## TlCuBr5 (space group C2/c, no. 15)
r²SCAN+U+rVV10 results
band centre from the valence band top (filled shells, Br 4p): -1.61 eV

## BaCuScSeS2 (space group Cmcm, no. 63)
r2SCAN results
band centre from the valence band top (filled shells, Se 4p): -3.26 eV
electrons per atom (filled shells, S 3p): 5.1
band centre from the valence band top (filled shells, S 3p): -3.05 eV